Computed values

formula & space group & case & method & DMFT bandgap E_g in the PM phase [eV] & maximum persistent local magnetic moment along one axis in the paramagnetic state (DMFT) [μB] & largest single-axis instantaneous local moment from dynamical mean-field theory [μB] \\
\hline
LaCu₂O₄ & C2/c & double counting: following, kelvin: 600 & PBEsol+DMFT at 600 K, paramagnetic & 0.0 & 0.6 & 0.90 \\
TaMn₄Co₁₀Ge₅ & I4/m & double counting: fixed, kelvin: 600 & PBEsol+DMFT at 600 K with a fixed double counting, paramagnetic & 0.0 & 3.5 & 3.62 \\